First-principles data

Within r2SCAN and r2SCAN+rVV10, ZnIn2Se2S2 in C2 (remark: signs depend on the cell's orientation) is found to have an ionic contribution to the Pockels coefficient r12 of 1.20 pm/V, an ionic contribution to the Pockels coefficient r32 of -0.88 pm/V, an ionic contribution to the Pockels coefficient r61 of 0.21 pm/V, an ionic contribution to the Pockels coefficient r43 of -0.66 pm/V, an ionic contribution to the Pockels coefficient r41 of -0.24 pm/V and an ionic contribution to the Pockels coefficient r22 of -0.12 pm/V. Mg4Sc5Ni in P4/mmm (ε_[001] = -1%, uniaxial) was studied in r2SCAN+rVV10, where its volume equals 21.6 Å³/atom. Sn8O5(PO4)2 in C2/m was studied in r²SCAN, where its pressure coefficient of the band gap dE_g/dP equals 41.1 meV/GPa, its theoretical derivative of the band gap with respect to ln V equals -1.11 eV, its theoretical aV (lowest direct gap) equals 0.08 eV and its bulk modulus (K) equals 26.9 GPa. BiSc(PO4)2 in P-3m1 was studied in r²SCAN, where its ΔHf equals -2.53 eV per atom. Ta2In in I4/mmm was studied in AM05, where its near-Fermi-level density of states (DOS, window half-width ≈ 0.2 eV) equals 0.708 states/eV per atom and its mean Fermi speed equals 3.973 10⁵ m/s. Within r2SCAN+DMFT at 600 K with a fixed double counting, paramagnetic, FeNi4GeTe2 in R3m (double counting: fixed, kelvin: 600) is found to have a DMFT gap in the paramagnetic phase of 0.0 eV, a maximum single-axis long-lived local moment of the paramagnetic phase from DMFT of 2.40 μB and a largest unscreened (instantaneous) local moment along one axis within DMFT of 2.68 μB. Within HSE06, Rb2AuF5 in P4/mmm is found to have a theoretical minimum vertical gap between the valence and conduction bands of 2.15 eV, a theoretical band gap with SOC of 2.21 eV and a theoretical direct gap Eg,dir with spin-orbit coupling included of 2.21 eV. Within r2SCAN with HSE06 band edges, a Mn_Cu center in SrLuCuS3 in Cmcm (at the allowed chemical potentials that minimize its formation energy) (remark: further charges may be stable) is found to have a defect formation energy at the valence band maximum (q = -1) of 3.97 eV. CaAu2In in P63/mmc was studied in HSE06, where its near-Fermi-level density of states (DOS, window half-width ≈ 0.2 eV) equals 0.327 states/eV per atom. Within r²SCAN, ordered Si0.5Sn0.5 in Cm (biaxially strained by -1.5% in the (001) plane) is found to have a volume of 28.8 Å³/atom. MgRh8Sn2 in Immm was studied in PBEsol+DMFT at 600 K with a fixed double counting, where its percentage of magnetic-ion-derived states at the poorer edge of the DMFT gap Eg, reported as 0 if Eg is zero or set by a wide band equals 0.00 %. Within r2SCAN+rVV10, C20H26N4O6S2 in P-1 is found to have a volume of 9.5 Å³/atom. RuB in P63/mmc was studied in revTPSS, where its volume equals 10.0 Å³/atom. Within r²SCAN, CsRbCdPb in P21/m is found to have a bulk modulus of 12 GPa. Within r2SCAN+rVV10, Er5Sb3 in P63/mcm is found to have an erbium phonon band centre of 98 cm^-1 and an antimony phonon band centre of 124 cm^-1. Within HSE06, CsTl2NbTe3Se in Cm is found to have a theoretical Eg of 2.20 eV. P-type carriers in TaO(PO4) in P4/n was studied in HSE06 with spin–orbit coupling, where its Seebeck coefficient (1e+18 cm⁻³ doping, 300 K) equals 729 uV/K, its Seebeck coefficient (1e+19 cm⁻³ doping, 300 K) equals 531 uV/K, its Seebeck coefficient (1e+20 cm⁻³ doping, 300 K) equals 334 uV/K and its Seebeck coefficient (1e+21 cm⁻³ doping, 300 K) equals 146 uV/K. Within r²SCAN, monoclinic LiYO2 in P21/c is found to have a √⟨u²⟩ per Cartesian component for Li at 0 K of 0.089 Å, a √⟨u²⟩ per Cartesian component for Y at 0 K of 0.035 Å and a √⟨u²⟩ per Cartesian component for O at 0 K of 0.057 Å. Within r2SCAN+D3(BJ)-ATM, CsLiPdF6 in P312 (remark: doubtful) is found to have a hole eff. mass (directional harmonic avg.) of 5.786 m₀. Nb2RhIrGe2 in Pm was studied in r²SCAN, where its E_above_hull equals 3 meV/atom, its cohesive energy per atom equals 6.23 eV per atom, its volumetric mass density equals 9.81 g/cc and its DFT+SOC formation energy equals -0.694 eV per atom. SrCaF4 in P4/mmm was studied in r²SCAN, where its mean Bader effective charge QB of Sr equals 1.71 e, its mean Bader effective charge QB of Ca equals 1.71 e and its mean Bader effective charge QB of F equals -0.85 e. CoGeON in P4/mmm was studied in r2SCAN with spin–orbit coupling, where its orbital moment of Co for c-axis magnetisation equals 0.045 μB and its Co orbital moment for magnetization along [110] equals 0.090 μB. Ga2Si2O7 in P21/c (ion: Cu, by: interstitial, directions: 1) was studied in a search for hops corrected in HSE06 (with a learned potential, which alone relaxed some or all structures), where its lowest barrier to long-range interstitial Cu migration with the HSE06 hybrid functional equals 1.427 eV. La3Ni4Ga4 in I-43m was studied in r²SCAN, where its bulk modulus equals 96 GPa.